DFT results

According to r2SCAN + spin-orbit coupling, ordered AuSe0.5S0.5 (Cm) has a valence-band spin splitting of 27 meV and a magnitude of the conduction-band spin splitting of 54 meV.

At the r2SCAN + spin-orbit coupling level, La3Au3Sb4 (lanthanum gold antimonide) (I-43d) shows a valence-band spin splitting of 7 meV and a magnitude of the conduction-band spin splitting of 0.00 meV.

According to r2SCAN + spin-orbit coupling, C13H10Ag3As2NO5 (P-1) has a valence-band spin splitting of 0.00 meV, a spin-splitting parameter α of the valence band of 0.00 eV Å, a magnitude of the conduction-band spin splitting of 0.00 meV and a conduction-band spin-splitting coefficient α of 0.00 eV Å.

According to r2SCAN + spin-orbit coupling, Rb2As2P (Fmmm) has a valence-band spin splitting of 0.00 meV, a spin-splitting parameter α of the valence band of 0.00 eV Å, a magnitude of the conduction-band spin splitting of 0.00 meV and a conduction-band spin-splitting coefficient α of 0.00 eV Å.

According to r2SCAN + spin-orbit coupling, elpasolite CABB has a valence-band spin splitting of 0.00 meV, a spin-splitting parameter α of the valence band of 0.00 eV Å, a magnitude of the conduction-band spin splitting of 0.00 meV and a conduction-band spin-splitting coefficient α of 0.00 eV Å.

At the r2SCAN + spin-orbit coupling level, CsK(NO3)2 (C2/c) shows a valence-band spin splitting of 0.00 meV, a spin-splitting parameter α of the valence band of 0.00 eV Å, a magnitude of the conduction-band spin splitting of 0.00 meV and a conduction-band spin-splitting coefficient α of 0.00 eV Å.

At the r2SCAN + spin-orbit coupling level, Ba2PbB2S6 (C2/m) shows a valence-band spin splitting of 0.00 meV, a spin-splitting parameter α of the valence band of 0.00 eV Å, a magnitude of the conduction-band spin splitting of 0.00 meV and a conduction-band spin-splitting coefficient α of 0.00 eV Å.

At the r2SCAN + spin-orbit coupling level, ordered Y2Se2.5S0.5 (C2/m) shows a valence-band spin splitting of 0.00 meV, a spin-splitting parameter α of the valence band of 0.00 eV Å, a magnitude of the conduction-band spin splitting of 0.00 meV and a conduction-band spin-splitting coefficient α of 0.00 eV Å.

According to r2SCAN + spin-orbit coupling, PbLa2S4 (lead lanthanum sulfide) (I-42d) has a valence-band spin splitting of 6 meV and a magnitude of the conduction-band spin splitting of 11 meV.

According to r2SCAN + spin-orbit coupling, Ag8SiS6 (Pna21) has a valence-band spin splitting of 0.00 meV, a spin-splitting parameter α of the valence band of 0.09 eV Å and a magnitude of the conduction-band spin splitting of 0.00 meV.

At the r2SCAN + spin-orbit coupling level, Pb(N3)Cl (P2_1/m) shows a valence-band spin splitting of 0.00 meV, a spin-splitting parameter α of the valence band of 0.00 eV Å, a magnitude of the conduction-band spin splitting of 0.00 meV and a conduction-band spin-splitting coefficient α of 0.00 eV Å.

At the r2SCAN + spin-orbit coupling level, Fr2NaGaP2 (francium sodium gallium phosphide) (Ibam) shows a valence-band spin splitting of 0.00 meV, a spin-splitting parameter α of the valence band of 0.00 eV Å, a magnitude of the conduction-band spin splitting of 0.00 meV and a conduction-band spin-splitting coefficient α of 0.00 eV Å.

According to r2SCAN + spin-orbit coupling, hexagonal rubidium magnesium trifluoride (P6_3/mmc) has a valence-band spin splitting of 0.00 meV, a spin-splitting parameter α of the valence band of 0.00 eV Å, a magnitude of the conduction-band spin splitting of 0.00 meV and a conduction-band spin-splitting coefficient α of 0.00 eV Å.

At the r2SCAN + spin-orbit coupling level, α-LiUO2(PO4) (P-1) shows a valence-band spin splitting of 0.00 meV, a spin-splitting parameter α of the valence band of 0.00 eV Å, a magnitude of the conduction-band spin splitting of 0.00 meV and a conduction-band spin-splitting coefficient α of 0.00 eV Å.

According to r2SCAN + spin-orbit coupling, BaP4O11 (P2_1/c) has a valence-band spin splitting of 0.00 meV, a spin-splitting parameter α of the valence band of 0.00 eV Å, a magnitude of the conduction-band spin splitting of 0.00 meV and a conduction-band spin-splitting coefficient α of 0.00 eV Å.

At the r2SCAN + spin-orbit coupling level, VN (vanadium mononitride) (I4_1md) shows a valence-band spin splitting of 45 meV and a magnitude of the conduction-band spin splitting of 15 meV.

At the r2SCAN + spin-orbit coupling level, Cu2HgSiSeS3 (Cm) shows a valence-band spin splitting of 4 meV, a spin-splitting parameter α of the valence band of 0.16 eV Å, a magnitude of the conduction-band spin splitting of 2 meV and a conduction-band spin-splitting coefficient α of 0.23 eV Å.

According to r2SCAN + spin-orbit coupling, PS2 (P2_1) has a valence-band spin splitting of 5 meV and a magnitude of the conduction-band spin splitting of 0.00 meV.

At the r2SCAN + spin-orbit coupling level, YCuSnTe3 (yttrium copper tin telluride) (Cmcm) shows a valence-band spin splitting of 0.00 meV, a spin-splitting parameter α of the valence band of 0.00 eV Å, a magnitude of the conduction-band spin splitting of 0.00 meV and a conduction-band spin-splitting coefficient α of 0.00 eV Å.

At the r2SCAN + spin-orbit coupling level, C11H11Cl4N3OPd (P-1) shows a valence-band spin splitting of 0.00 meV, a spin-splitting parameter α of the valence band of 0.00 eV Å, a magnitude of the conduction-band spin splitting of 0.00 meV and a conduction-band spin-splitting coefficient α of 0.00 eV Å.

According to r2SCAN + spin-orbit coupling, ordered K0.5Na0.5CdBr3 (R3) has a valence-band spin splitting of 43 meV and a magnitude of the conduction-band spin splitting of 0.00 meV.

According to r2SCAN + spin-orbit coupling, BaSn2Te3 (P-3m1) has a valence-band spin splitting of 0.00 meV, a spin-splitting parameter α of the valence band of 0.00 eV Å, a magnitude of the conduction-band spin splitting of 0.00 meV and a conduction-band spin-splitting coefficient α of 0.00 eV Å.

According to r2SCAN + spin-orbit coupling, C14H6CrO6S (P-1) has a valence-band spin splitting of 0.00 meV, a spin-splitting parameter α of the valence band of 0.00 eV Å, a magnitude of the conduction-band spin splitting of 0.00 meV and a conduction-band spin-splitting coefficient α of 0.00 eV Å.

At the r2SCAN + spin-orbit coupling level, BiGaF6 (bismuth gallium fluoride) (R-3) shows a valence-band spin splitting of 0.00 meV, a spin-splitting parameter α of the valence band of 0.00 eV Å, a magnitude of the conduction-band spin splitting of 0.00 meV and a conduction-band spin-splitting coefficient α of 0.00 eV Å.

According to r2SCAN + spin-orbit coupling, AgCl3 (silver chloride) (R-3m) has a valence-band spin splitting of 0.00 meV, a spin-splitting parameter α of the valence band of 0.00 eV Å, a magnitude of the conduction-band spin splitting of 0.00 meV and a conduction-band spin-splitting coefficient α of 0.00 eV Å.

At the r2SCAN + spin-orbit coupling level, C2H6N6 (P2_1/c) shows a valence-band spin splitting of 0.00 meV, a spin-splitting parameter α of the valence band of 0.00 eV Å, a magnitude of the conduction-band spin splitting of 0.00 meV and a conduction-band spin-splitting coefficient α of 0.00 eV Å.

At the r2SCAN + spin-orbit coupling level, RbCuThTe3 (rubidium copper thorium telluride) (Cmcm) shows a valence-band spin splitting of 0.00 meV, a spin-splitting parameter α of the valence band of 0.00 eV Å, a magnitude of the conduction-band spin splitting of 0.00 meV and a conduction-band spin-splitting coefficient α of 0.00 eV Å.

According to r2SCAN + spin-orbit coupling, Lu2Si2O7 (P-1) has a valence-band spin splitting of 0.00 meV, a spin-splitting parameter α of the valence band of 0.00 eV Å, a magnitude of the conduction-band spin splitting of 0.00 meV and a conduction-band spin-splitting coefficient α of 0.00 eV Å.

According to r2SCAN + spin-orbit coupling, InTa3(PO4)6 (Pc) has a valence-band spin splitting of 1 meV, a magnitude of the conduction-band spin splitting of 21 meV and a conduction-band spin-splitting coefficient α of 0.18 eV Å.

According to r2SCAN + spin-orbit coupling, RbSrVS4 (rubidium strontium vanadium sulfide) (P2_1/m) has a valence-band spin splitting of 0.00 meV, a spin-splitting parameter α of the valence band of 0.00 eV Å, a magnitude of the conduction-band spin splitting of 0.00 meV and a conduction-band spin-splitting coefficient α of 0.00 eV Å.

At the r2SCAN + spin-orbit coupling level, Cs2HPO4·2H2O (P2_1/c) shows a valence-band spin splitting of 0.00 meV, a spin-splitting parameter α of the valence band of 0.00 eV Å, a magnitude of the conduction-band spin splitting of 0.00 meV and a conduction-band spin-splitting coefficient α of 0.00 eV Å.

According to r2SCAN + spin-orbit coupling, MgSO4 (Pnma) has a valence-band spin splitting of 0.00 meV, a spin-splitting parameter α of the valence band of 0.00 eV Å, a magnitude of the conduction-band spin splitting of 0.00 meV and a conduction-band spin-splitting coefficient α of 0.00 eV Å.